Formula	Symmetry	Functional	Result
Na$_{3}$Ba$_{2}$V$_{2}$Se$_{8}$	P2, no. 3	r²SCAN	unit-cell volume 451.1 Å³; number of formula units Z 1; volume per atom 30.07 Å³
Sc$_{5}$IrIn$_{4}$	P4/mmm, no. 123	r²SCAN	unit-cell volume (10 atoms) 211.7 Å³; volume per atom 21.17 Å³
FeSi-type OsSi	-	PBEsol	unit-cell volume 106.7 Å³; number of formula units Z 4
Cd$_{3}$S$_{2}$Se	P3m1, no. 156	PBE	unit-cell volume (6 atoms) 164.7 Å³
Ga$_{2}$CuIn	P4/mmm, no. 123	PBEsol	unit-cell volume 69.69 Å³; number of atoms in the cell 4
PdTe$_{2}$	C2/m, no. 12	PBEsol	unit-cell volume 143.3 Å³; number of formula units Z 2
Hf$_{5}$Ni$_{9}$Si$_{4}$P$_{3}$	P$\bar{6}$, no. 174	PBE	unit-cell volume (21 atoms) 283.9 Å³; volume per atom 13.52 Å³
ScAlN2	Pna21	PBE	unit-cell volume 197.8 Å³; number of formula units Z 4